Calculated properties

| Formula | Symmetry | Case | Functional | Remark | Result | expt. |
|---|---|---|---|---|---|---|
| Na8Ga2O7 | No. 14 | Ga vacancy, site 4e at 0.19 0.72 0.15 | DFT-HSE06 | further charges may be stable | trap level Et − Ev (−/2−) 2.70 eV; trap depth Ec − Et (−/2−) 1.28 eV; trap level Et − Ev (2−/3−) 3.17 eV; trap depth Ec − Et (2−/3−) 0.81 eV | - |
| Bi2WO4(TeO3)2 | No. 15 | N at the O position, site 8f at 0.22 -0.0 0.45 | DD-RSH-CAM | - | trap level Et − Ev (3+/2+) 0.86 eV; trap depth Ec − Et (3+/2+) 3.72 eV | - |
| 2H delafossite YCuO2 | - | Mg at the Y position | r2SCAN with HSE06 band edges | further charges may be stable | trap level Et − Ev (0/−) 0.72 eV; trap depth Ec − Et (0/−) 3.23 eV | - |
| amorphous GeO2 | - | Ti on Ge's site, mean over sites | DFT-r2SCAN | the same calculation in HSE06 failed its lab check; a learned potential made the glass; only 3 of 6 sites gave a value | trap level Et − Ev (0/2−) 4.10 eV | - |
| AgCu2PS4 | No. 121 | Mg at the Cu position | DFT-HSE06 | - | trap level Et − Ev (+/−) 1.99 eV; trap depth Ec − Et (+/−) 0.55 eV | - |
| Ba2SrAs4 | No. 43 | Se at the As position, site 16b at 0.09 0.33 1.0 | r2SCAN+rVV10 with HSE06 band edges | - | trap level Et − Ev (+/0) 0.48 eV; trap depth Ec − Et (+/0) 0.70 eV; trap level Et − Ev (0/−) 0.76 eV; trap depth Ec − Et (0/−) 0.42 eV | - |
| AgIn3P2Te2 | No. 115 | Sr at the Ag position | DFT-HSE06 | - | trap level Et − Ev (+/0) 0.72 eV; trap depth Ec − Et (+/0) 0.00 eV | - |
| BaCu2O2 | No. 141 | K at the Ba position | DFT-HSE06 | - | trap level Et − Ev (0/−) 0.07 eV; trap depth Ec − Et (0/−) 2.52 eV | - |
| cristobalite-type BPO4 | - | N at the O position | r2SCAN with HSE06 band edges | - | trap level Et − Ev (+/0) 1.63 eV; trap depth Ec − Et (+/0) 7.89 eV; trap level Et − Ev (0/−) 3.93 eV; trap depth Ec − Et (0/−) 5.58 eV | - |
| ZnGa2SiAs4 | No. 121 | Al at the Zn position | DFT-HSE06 | - | trap level Et − Ev (+/0) 1.68 eV; trap depth Ec − Et (+/0) 0.00 eV | - |
| wurtzite ZnS | No. 186 | Li at the Zn position | DFT-HSE06 | further charges may be stable | trap level Et − Ev (+/0) 0.12 eV; trap depth Ec − Et (+/0) 3.32 eV; trap level Et − Ev (0/−) 0.16 eV; trap depth Ec − Et (0/−) 3.28 eV | ZnS (phase not stated): defect level above the valence band 150 meV (for Li, acceptor) |
| Li4SrP2 | No. 166 | P vacancy | DFT-HSE06 | further charges may be stable | trap level Et − Ev (2+/+) 0.44 eV; trap depth Ec − Et (2+/+) 1.21 eV; trap level Et − Ev (+/0) 1.62 eV; trap depth Ec − Et (+/0) 0.03 eV | - |
| Sr3Ga3SbSi2O14 | No. 150 | Mg at the Ga position | DFT-HSE06 | - | trap level Et − Ev (0/−) 1.10 eV; trap depth Ec − Et (0/−) 4.41 eV | - |
| ErBi2O4Cl | No. 123 | antisite O on the Cl sublattice | DFT-HSE06 | 4f levels left out | trap level Et − Ev (+/0) 0.90 eV; trap depth Ec − Et (+/0) 1.55 eV; trap level Et − Ev (0/−) 0.93 eV; trap depth Ec − Et (0/−) 1.51 eV | - |
| La3CuSiS7 | No. 173 | antisite Si on the Cu sublattice | DFT-HSE06 | - | trap level Et − Ev (3+/2+) 0.90 eV; trap depth Ec − Et (3+/2+) 1.77 eV; trap level Et − Ev (2+/+) 1.55 eV; trap depth Ec − Et (2+/+) 1.12 eV | - |
| rutile ZnF2 | No. 136 | F vacancy | DFT-HSE06 | - | trap level Et − Ev (+/−) 4.94 eV; trap depth Ec − Et (+/−) 1.21 eV | - |